crystal	space group	theory	cell volume per atom [Å³ per atom]
PrRu2Ga2B	No. 123	DFT (PBE)	16.5